First-principles data

Mo₄KC₁₄S₈ (P3, trigonal) / r²SCAN+rVV10 / energy barrier for interlayer sliding 0.05 meV Å⁻² / barrier height for layer gliding (at the higher-barrier gap where there are two) 0.05 meV Å⁻²